DFT results

| crystal | symmetry | method | resistivity–mean free path product along the worst axis [×10⁻¹⁶ Ω m²] |
|---|---|---|---|
| HfZr2In | P4/mmm, no. 123 | r²SCAN | 14.8 |